Within DFT-PBEsol, rocksalt lead telluride (Fm-3m) is found to have a polycrystalline shear modulus in the Voigt-Reuss-Hill approximation of 27.32 GPa, a VRH-averaged elastic modulus E of 68.23 GPa, a stiffness matrix element C11 of 126.3 GPa, a stiffness matrix element C12 of 4.73 GPa, a stiffness matrix element C44 of 14.92 GPa and a largest normal-mode wavenumber at the simulation cell's Brillouin-zone center of 81.71 cm⁻¹. Experimentally, PbTe (Fm-3m) has a shear modulus of 21.1 GPa (300 K, from measured sound speeds, ultrasonic pulse-echo), a Young's modulus of 56 GPa (cubic, polycrystal, 293 K, isotropic average from single-crystal data), a C11 of 105.3 GPa (rock salt, 300 K), a C12 of 7.64 GPa (altaite, 298 K) and a C44 of 13.43 GPa (altaite, 298 K).
Within DFT-r2SCAN, WPo3O9 (P-3) is found to have an electronic dielectric constant of 5.63.
Within DFT (LDA), Cu2ZrSn (P63/mmc) is found to have an atomic volume of 16.0 A^3/atom.
rhombohedral Li₃Mg₂Ga₃O₈ (R-3m) was studied in DFT-r2SCAN, where its ΔE_f equals -2.38 eV atom⁻¹.
monoclinic CsTl₃F₄ (Pm) was studied in DFT-r2SCAN, where its net spin moment equals 0.00 μ_B/atom.
defect chalcopyrite HgAl₂Te₄ was studied in DFT-r2SCAN, where its atomic volume equals 32.9 A^3/atom.
Within DFT-PBEsol, orthorhombic VMoN₂ (Pmm2) is found to have a Poisson's ratio from the Hill-averaged bulk and shear moduli of 0.230, a polycrystalline longitudinal elastic wave velocity v_l of 9.335 km s⁻¹, a transverse wave speed c_T in a polycrystalline solid of 5.530 km s⁻¹ and an elastic-constant Debye temperature T_D of 872.2 K.
tetragonal AgGaSnSe₄ (I-4) was studied in r2SCAN+rVV10, where its atomic volume equals 26.5 A^3/atom.
Within DFT-PBE, titanium nitride (TiN) (-2.4% [110] uniaxial strain) (remark: without LO-TO splitting) is found to have a highest optical phonon frequency at Γ of 536 cm⁻¹.
rock-salt HfN (Fm-3m) (+3% uniaxial strain along [001]) was studied in SevenNet-l3i5 (machine-learned potential), where its lowest ω_opt(Γ) (< 0 if imaginary) equals 351.3 cm⁻¹.
Within DFT-r2SCAN, LiY2MgRh8 (P-4m2) is found to have a theoretical density of 8.60 g/cc, an energy above the lowest-energy combination of other phases of 10 meV/atom, a cohesive energy of 5.08 eV atom⁻¹ and a DOS(E_F) of 0.84 per eV per atom.
Within DFT-r2SCAN, Ni9Si4B2 (I-42m) is found to have an atomic volume of 10.1 A^3/atom.
Within DFT-PBEsol, tetragonal PtCuAl₄ (I422) is found to have an atomic volume of 15.3 A^3/atom.
orthorhombic La₄Ac (Cmcm) was studied in r2SCAN+rVV10, where its theoretical density equals 6.88 g/cc, its energy above the lowest-energy combination of other phases equals 7 meV/atom, its cohesive energy equals 4.15 eV atom⁻¹ and its DOS(E_F) equals 1.54 per eV per atom.
orthorhombic CsNaMoO₄ (Pna2₁) was studied in r2SCANh, where its net spin moment equals 0.00 μ_B/atom.
monoclinic TaNb₃P₄ (C2) was studied in DFT-PBEsol, where its polycrystalline shear modulus in the Voigt-Reuss-Hill approximation equals 120.6 GPa, its VRH-averaged elastic modulus E equals 303.2 GPa, its largest normal-mode wavenumber at the simulation cell's Brillouin-zone center equals 414.4 cm⁻¹, its mixing energy relative to NbP and TaP in the I41md structure equals -1.057 meV/atom, its Poisson's ratio from the Hill-averaged bulk and shear moduli equals 0.257 and its polycrystalline longitudinal elastic wave velocity v_l equals 6.873 km s⁻¹.